- RhCuAl6 (Fm-3m): PET-OMAD-S (machine-learned potential) unit-cell volume 460.6 Å³, number of atoms in the cell 32
- Hf2SSe3 (No. 156): PET-OMat-S+D3(BJ) (machine-learned potential) unit cell volume (6 atoms) 141.6 Å³, volume per atom 23.60 Å³
- rubidium nickel trifluoride (No. 194): PBE cell volume 167.4 Å³, number of formula units Z 2, volume per atom 16.74 Å³
- CuV5O12 (No. 5): r2SCAN cell volume V (Z = 2) 473.8 Å³
- RbScTiO4 (P-1): r2SCAN+rVV10 volume of the unit cell (Z = 2) 213.9 Å³
- MoNi3 (No. 223): HSE06 unit cell volume (8 atoms) 92.90 Å³
- Pb2SnCdTe4 (No. 12): SevenNet-l3i5 (machine-learned potential) conventional cell volume 527.8 Å³, number of atoms in the cell 16
- ScCuIn (No. 216): r2SCAN unit cell volume (12 atoms) 243.8 Å³, volume per atom 20.32 Å³